Simulation summary

Task: estimate the PBEsol result for orthorhombic HgMg₂O₃ (Cmcm, No. 63).
Answer: unit cell volume (24 atoms) 273.1 Å³

Task: estimate the PBEsol result for cubic In₄Mo (Im-3m, No. 229).
Answer: unit cell volume (10 atoms) 251.5 Å³

Q: What does PBEsol give for tetragonal GaIr₂Sr₂Ge (P4mm, No. 99)?
A: The unit cell volume is 136.0 Å³ and the number of atoms in the cell is 6.

Task: estimate the PBEsol result for tetragonal Au₅V (P4/mmm, No. 123) (remark: not the ground state; doubtful).
Answer: unit cell volume 97.94 Å³, number of atoms in the cell 6 and volume per atom 16.32 Å³

Task: estimate the revTPSS result for YPtSb (F-43m).
Answer: unit cell volume (Z = 4) 280.6 Å³ and volume per atom 23.38 Å³

Task: estimate the r²SCAN+rVV10 result for rhombohedral Bi₄K₅SbSe₂S₈ (R-3m, No. 166).
Answer: unit cell volume (hexagonal axes) 1631 Å³ and number of formula units Z 3

Task: estimate the SevenNet-0 (machine-learned potential) result for tetragonal Rh₄Ir (I4/m, No. 87).
Answer: unit cell volume 142.9 Å³ and number of formula units Z 2

Task: estimate the SevenNet-l3i5 (machine-learned potential) result for Co2Al2Ga (P-3m1).
Answer: unit cell volume 68.39 Å³ and number of atoms in the cell 5

Q: What does r²SCAN+D3(BJ) give for wurtzite indium antimonide?
A: The unit cell volume (4 atoms) is 138.6 Å³ and the volume per atom is 34.66 Å³.

Task: estimate the vdW-DF2 result for tetragonal InCsCl₃ (I4/m, No. 87).
Answer: unit cell volume 3457 Å³ and number of formula units Z 20

Task: estimate the r2SCAN result for rhombohedral Al₄NiFe₄Mn (R3m, No. 160).
Answer: unit cell volume (hexagonal axes, 30 atoms) 369.3 Å³

Task: estimate the HSE06 result for monoclinic Sn₃InAg₄Sb₄ (Pm, No. 6).
Answer: unit cell volume 293.1 Å³ and number of formula units Z 1

Q: What does MACE-MPA-0 (machine-learned potential) give for OsAgO4 (I-4) (remark: doubtful: it relaxed to a cell whose proportions differ from the given one's by over 8%)?
A: The unit cell volume (Z = 2) is 281.4 Å³.

Task: estimate the HSE06 result for YAu (P63/mmc).
Answer: unit cell volume 104.7 Å³, number of formula units Z 2 and volume per atom 26.17 Å³

Q: What does PBE give for Cd2SSe (R3m)?
A: The unit cell volume (hexagonal axes) is 332.1 Å³, the number of formula units Z is 3 and the volume per atom is 27.68 Å³.

Task: estimate the r2SCAN result for monoclinic Mo₂TiSi₂Ge₄ (C2, No. 5).
Answer: unit cell volume 264.0 Å³ and number of formula units Z 2

Q: What does r2SCAN give for cubic CuMnHf₂ (Fm-3m, No. 225)?
A: The unit cell volume is 256.8 Å³ and the number of atoms in the cell is 16.

Q: What does vdW-DF3-opt1 give for PbWS2Se2 (P-3m1)?
A: The unit cell volume is 131.1 Å³ and the number of formula units Z is 1.

Q: What does r2SCAN give for orthorhombic Sn₃Au₁₂Sb (Fmm2, No. 42)?
A: The unit cell volume is 1236 Å³ and the number of formula units Z is 4.

Q: What does PBEsol give for cubic AlRh₂Mn (Fm-3m, No. 225)?
A: The unit cell volume (16 atoms) is 211.6 Å³ and the volume per atom is 13.23 Å³.

Task: estimate the r²SCAN+rVV10 result for orthorhombic HgCl₂·H₂O (Cmc2₁, No. 36).
Answer: unit cell volume 429.1 Å³ and number of atoms in the cell 24

Task: estimate the HSE06 result for tetragonal PbB₂S₄ (I422, No. 97).
Answer: unit cell volume (Z = 2) 270.2 Å³

Q: What does r²SCAN+rVV10 give for orthorhombic HfBa₂Te₄ (Pbam, No. 55)?
A: The unit cell volume is 526.7 Å³ and the number of formula units Z is 2.

Task: estimate the PBEsol result for tetragonal Pd₂ScSb (I4/mmm, No. 139).
Answer: unit cell volume (Z = 2) 138.1 Å³

Task: estimate the r2SCAN result for hexagonal Cd₁₂GdLa₃ (P-6m2, No. 187).
Answer: unit cell volume 406.5 Å³ and number of atoms in the cell 16

Q: What does PBE+D3(BJ) give for tetragonal NaSbTe₂ (P4/mmm, No. 123)?
A: The unit cell volume (Z = 1) is 116.8 Å³.

Task: estimate the PBE result for tetragonal AlZnLa₆C₂ (P4/mmm, No. 123).
Answer: unit cell volume 284.2 Å³ and number of atoms in the cell 10

Q: What does OFR2 give for Hf3Bi2 (R-3m)?
A: The unit cell volume (hexagonal axes, 30 atoms) is 730.6 Å³.

Q: What does LDA give for hexagonal PtTi₆As₂ (P-62m, No. 189)?
A: The unit cell volume is 139.8 Å³ and the number of atoms in the cell is 9.

Q: What does PBEsol give for tetragonal Al₂YLaO₆ (I-42m, No. 121)?
A: The unit cell volume is 208.9 Å³, the number of formula units Z is 2 and the volume per atom is 10.45 Å³.

Q: What does PET-OMat-S (machine-learned potential) give for rhombohedral AlGa₅P₃Sb₃ (R3, No. 146)?
A: The unit cell volume (hexagonal axes, 36 atoms) is 914.8 Å³.

Q: What does PBEsol give for rhombohedral AgY₂C (R-3m, No. 166)?
A: The unit cell volume (hexagonal axes, 12 atoms) is 244.2 Å³.